crystal; space group; method; remark; result
SnPb3Se2Te2; Fmm2; rSCAN; doubtful: it includes the strain energy of another functional's geometry; energy of formation -0.5 eV/atom
L21 SmAg2In; -; r2SCAN meta-GGA; -; "unscreened plasma energy of free electrons 4.65 eV; lowest plasmon 11.71 eV; sunlight absorbed by an opaque piece 45 %; daylight through a 10 nm film 24 %; mean interband ε2 from 800 to 2500 nm 22"